Pb3GeO4 [Cm] was studied in DFT (LDA), where its unit cell volume equals 267.1 Å³ and its number of atoms in the cell equals 16. Within DFT (r2SCAN), orthorhombic WMoB [Fmmm] is found to have a cell volume V (24 atoms) of 292.8 Å³. Within PET-OMAD-S (machine-learned potential), tetragonal ZnSnSb$_2$ [I$\bar{4}$2d] is found to have a conventional cell volume of 495.1 Å³ and a number of atoms in the cell of 16. Within DFT (r2SCAN), orthorhombic CaRh$_2$Se$_4$ [Pnma] is found to have a volume of the conventional unit cell (28 atoms) of 565.3 Å³. NaCl-type NaBr was studied in PBEsol+D3, where its volume of the conventional unit cell equals 202.8 Å³, its number of atoms in the cell equals 8 and its volume per atom equals 25.36 Å³. tetragonal Sr$_2$PdLiN [P4/mmm] was studied in MS-B86bl, where its volume of the conventional unit cell (5 atoms) equals 111.3 Å³. Within DFT (r2SCAN), Hg2NI [P63/mmc] is found to have a volume of the unit cell of 457.3 Å³ and a number of formula units Z of 4. Within DFT-PBE, rhombohedral Ti$_4$TaC$_5$ [R$\bar{3}$m] is found to have a cell volume (hexagonal axes) of 312.4 Å³, a number of formula units Z of 3 and a volume per atom of 10.41 Å³. Within PET-OMAD-S (machine-learned potential), Ta2N2PCl [Pc] is found to have a conventional cell volume of 167.4 Å³ and a number of formula units Z of 2. Within DFT-PBEsol, trigonal Fe$_2$PdCo$_3$Ni$_3$ [P31m] is found to have a volume of the unit cell of 100.3 Å³, a number of formula units Z of 1 and a volume per atom of 11.15 Å³. Within DFT (r2SCAN), Zn3SeTe2 [P-4m2] is found to have a unit cell volume of 318.6 Å³ and a number of atoms in the cell of 12. Within DFT (r2SCAN), orthorhombic Th$_8$Zn$_5$Ga$_3$Si$_{10}$ [Amm2] is found to have a volume of the unit cell (Z = 2) of 1066 Å³. Within PET-OMat-S (machine-learned potential), B2 NiAl [Pm-3m] is found to have a volume of the unit cell (2 atoms) of 24.03 Å³. Within MACE-MPA-0 (machine-learned potential), tetragonal Ta$_3$GeO$_8$ [I$\bar{4}$2m] is found to have a unit cell volume of 279.1 Å³ and a number of formula units Z of 2. Within DFT-PBEsol, trigonal TiSi$_5$C$_6$ [P3m1] is found to have a volume of the conventional unit cell (Z = 1) of 129.2 Å³. ScLiSe2 [R3m] was studied in DFT (r2SCAN), where its conventional cell volume (hexagonal axes, 12 atoms) equals 273.1 Å³. orthorhombic K$_3$WO(SH)S$_3$ [Pmn2$_1$] was studied in r²SCAN+rVV10, where its cell volume (20 atoms) equals 484.6 Å³. orthorhombic AuCu [Pmmn] was studied in DFT-PBEsol, where its unit-cell volume (4 atoms) equals 57.34 Å³. Within PET-OMat-S (machine-learned potential), orthorhombic WPd$_3$ [Fmmm] is found to have a unit-cell volume (16 atoms) of 241.7 Å³. rhombohedral WPd$_2$Au [R$\bar{3}$m] was studied in DFT (r2SCAN), where its unit cell volume (hexagonal axes) equals 188.8 Å³, its number of formula units Z equals 3 and its volume per atom equals 15.73 Å³. triclinic LiAg$_3$C$_4$N$_4$S$_4$ [P1] was studied in PET-OMAD-S (machine-learned potential), where its unit cell volume (16 atoms) equals 279.7 Å³. Within DFT (r2SCAN), tetragonal RaCaGe [P4/nmm] is found to have a unit-cell volume (6 atoms) of 214.2 Å³ and a volume per atom of 35.70 Å³. orthorhombic Tl$_2$Ga$_2$SeTe$_3$ [Cmmm] was studied in DFT-PBEsol, where its conventional cell volume equals 935.6 Å³ and its number of atoms in the cell equals 32. Within hybrid DFT (HSE06), tetragonal LiCuIn$_2$S$_4$ [I$\bar{4}$] is found to have a unit cell volume of 353.6 Å³ and a number of atoms in the cell of 16. Within DFT-PBEsol, trigonal InAl$_3$N$_2$As$_2$ [P3m1] is found to have a unit-cell volume of 139.6 Å³ and a number of atoms in the cell of 8. Within DFT-PBEsol, orthorhombic HfNb$_3$N$_4$ [Pmmm] is found to have a cell volume (Z = 1) of 85.56 Å³. rhombohedral Ag$_3$NO$_3$S [R3c] was studied in hybrid DFT (HSE06), where its unit cell volume (hexagonal axes, 48 atoms) equals 720.5 Å³. orthorhombic Ce$_6$Cu$_2$ZrO$_{16}$ [Fddd] was studied in r²SCAN+U, where its cell volume V (Z = 8) equals 2558 Å³ and its volume per atom equals 12.79 Å³. Ba7SrPb6Ti2O24 [R32] was studied in hybrid DFT (HSE06), where its cell volume (hexagonal axes) equals 1758 Å³ and its number of formula units Z equals 3. Within DFT (r2SCAN), hexagonal UNi [P6$_3$/mmc] is found to have a unit-cell volume of 210.8 Å³, a number of atoms in the cell of 12 and a volume per atom of 17.57 Å³. Within HSE06+D3, monoclinic PoHgSe$_2$ [C2/m] is found to have a unit cell volume (8 atoms) of 232.6 Å³ and a volume per atom of 29.07 Å³. Mn2Fe2N [Cmmm] was studied in DFT-PBE, where its unit cell volume (Z = 2) equals 106.9 Å³.